* Sc4SeS2 (space group R-3m): r²SCAN mean on site force constant (Sc) 107 N/m, mean on site force constant (Se) 127 N/m, mean on site force constant (S) 167 N/m
* Y8P3SeS4 (space group R-3m): r²SCAN bulk modulus 91 GPa
* La6Ru2Au (space group C2/m): r²SCAN electrons per atom (filled shells, La 5d) 2.3, band centre from the Fermi level (filled shells, La 5d) -1.62 eV, electrons per atom (filled shells, La 4f) 0.2, band centre from the Fermi level (filled shells, La 4f) -1.58 eV, electrons per atom (filled shells, Ru 4d) 7.3, band centre from the Fermi level (filled shells, Ru 4d) -2.17 eV
* Sc3SbN2 (space group P63/mmc): r²SCAN energy of formation -1.67 eV per atom
* Cr3Se4 (space group P-3m1): r2SCAN+rVV10 colour CIELAB (L*) 61, colour CIELAB (a*) 3, colour CIELAB (b*) -4, colour CIELAB (C*) 5
* YRuSi3 (space group I4mm): linear response in PBEsol electron-phonon coupling λ 0.53
* RbVO(P2O7) (space group P21/c), Ti-for-vanadium substitution (Ti_{V}): r2SCAN with HSE06 band edges zero phonon line (electron capture at charge 0) 1.87 eV, relaxation energy (electron capture at charge 0) 1.44 eV, mean phonon energy (electron capture at charge 0) 65 meV, lower bound on the Huang Rhys factor (electron capture at charge 0) 22.0, classical barrier to nonradiative capture (electron capture at charge 0) 0.03 eV
* YMgGa6 (space group P4/mmm): r²SCAN energy of formation -0.27 eV per atom
* Hf5C4O (space group C2/m), (201) surface plane: r²SCAN work function 3.13 eV
* fcc Ca (space group Fm-3m): PBE0 isotropic shear modulus 11.4 GPa, isotropic Young's modulus 28.1 GPa, isotropic Poisson's ratio 0.230, elastic constant C11 24.4 GPa, elastic constant C12 13.8 GPa, elastic constant C13 13.8 GPa [measured: shear modulus = 8 GPa, Young's modulus = 19.6 GPa (α (Cu type, fcc), 348 K), Poisson's ratio = 0.305 (fcc (A1), 348 K), C11 = 28 GPa, C12 = 18 GPa]
* KGaO2 (space group Pbca): HSE calculated least direct gap 4.95 eV
* Tl2OsCl2F4 (space group C2/m): r²SCAN hole mass (normal to the bc plane) 25 m_e